Computed values

Crystal; Space group; Theory; Formation energy per atom [eV/atom]
Ti3Bi2 intermetallic; No. 166; r²SCAN; -0.2
Co3Bi intermetallic; No. 147; r2SCAN+rVV10; 0.1